Computed values

crystal  symmetry  functional  unit cell volume [Å³]  number of formula units Z
As$_3$AlN$_3$P  P3m1  HISS+SOC  145.2  1